Simulation summary

crystal; space group; functional; remark; E_form [eV atom⁻¹]
Rh4Zn3Bi; I4/mmm; optB88-vdW; doubtful: it includes the strain energy of another functional's geometry; -0.16
Sc3As2Se; Immm, No. 71; r2SCAN; -; -1.73